HSE predicts that YMnPb in P63/mmc has a unit cell volume of 147.6 Å³ and a number of formula units Z of 2.
MACE-MPA-0 (machine-learned potential) gives Mg2ZrTiO6 in I4/m a unit cell volume of 236.2 Å³ and a number of formula units Z of 2.
GGA-PBE gives TaNbN in P4/nmm a unit cell volume of 79.48 Å³, a number of atoms in the cell of 6 and a volume per atom of 13.25 Å³.
GGA-PBEsol predicts that MgPb2S2Se in Immm has a unit cell volume of 285.8 Å³ and a number of atoms in the cell of 12.
r²SCAN gives Ba5Sc2Sn2O11F2 in I4/mmm a unit cell volume (Z = 2) of 664.0 Å³.
GGA-PBE predicts that ScAlGa2N4 in R3m has a unit cell volume (hexagonal axes) of 237.3 Å³ and a number of formula units Z of 3.
r²SCAN predicts that NaLi2AlH6 in R-3 has a unit cell volume (hexagonal axes, Z = 6) of 568.8 Å³.
GGA-PBE predicts that NaLiTaNbO6 in R3 has a unit cell volume (hexagonal axes, 30 atoms) of 350.5 Å³.
r2SCAN+SOC predicts that Ag2ZnSiS4 in I-4 has a unit cell volume (16 atoms) of 332.2 Å³.
vdW-DF2 predicts that In4Al2P3Sb2As in R3 has a unit cell volume (hexagonal axes) of 1081 Å³, a number of formula units Z of 3 and a volume per atom of 30.03 Å³.
r²SCAN gives MgAgGa3 in P21/m a unit cell volume (10 atoms) of 180.3 Å³.
r2SCAN+rVV10 predicts that Cs2Mg2BiP in P4mm has a unit cell volume of 195.8 Å³ and a number of formula units Z of 1.
GGA-PBE predicts that TiBiAl2O6 in R3 has a unit cell volume (hexagonal axes) of 318.2 Å³ and a number of formula units Z of 3.
GFN1-xTB (tight binding) predicts that hcp Ru has a unit cell volume of 28.11 Å³ and a number of atoms in the cell of 2.
r2SCAN+rVV10 gives Y4TeS2 in R-3m a unit cell volume (hexagonal axes, 21 atoms) of 530.2 Å³.
LDA predicts that ordered ZrSe1.5Te0.5 in P-3m1 has a unit cell volume of 299.9 Å³, a number of atoms in the cell of 12 and a volume per atom of 24.99 Å³.